When cubic perovskite PbSnO3 [Pm-3m] is calculated with LDA, the unit cell volume (Z = 1) is 65.80 Å³.
We ran r2SCAN on Ca₂PtIrO₆ [C2/m] and found that its unit cell volume (20 atoms) is 227.4 Å³.